{"formula": "Ca₃Cu₂Zn₂As₄", "sg": "P3̄m1", "case": "aluminum incorporated on the zinc sublattice, growth conditions giving the lowest defect formation energy", "xc": "r2SCAN with HSE06 band edges", "E_f(q = +1, EF = E_VBM) [eV]": 0.48, "E_f(q = 0, EF = E_VBM) [eV]": 1.14}
{"formula": "Rb₂AgAs₃Se₆", "sg": "P2₁/c", "case": "arsenic vacancy, 4e site at (0.39, 0.16, 0.51), most favorable growth conditions for the defect", "xc": "r2SCAN+rVV10 with HSE06 band edges", "remark": "further charges may be stable", "E_f(q = +1, EF = E_VBM) [eV]": 0.19, "E_f(q = 0, EF = E_VBM) [eV]": 1.15, "E_f(q = -1, EF = E_VBM) [eV]": 1.90, "E_f(q = -3, EF = E_VBM) [eV]": 4.71}
{"formula": "ordered CdTe₀.₇₅Se₀.₂₅", "sg": "R3m", "case": "antisite tellurium on the selenium sublattice, growth conditions giving the lowest defect formation energy", "xc": "r2SCAN+rVV10 with HSE06 band edges", "remark": "Its formation energy is below zero at every Fermi level, so either the crystal takes up this defect in bulk, or a competing phase that would limit it isn't listed", "E_f(q = 0, EF = E_VBM) [eV]": -0.11}
{"formula": "GaAl4P5", "sg": "Imm2", "case": "O on P's site, site 4d at 0 0.1 0.75, in the growth that favours it most", "xc": "r2SCAN with HSE06 band edges", "E_f(q = +1, EF = E_VBM) [eV]": 1.02, "E_f(q = -1, EF = E_VBM) [eV]": 4.41}